First-principles data

At the r2SCAN+U level, Sr₁₆ZnCo₇Nb₈O₄₈ (Fm3̄m, cubic) shows a cell volume of 3808 Å³ and a number of atoms in the cell of 320.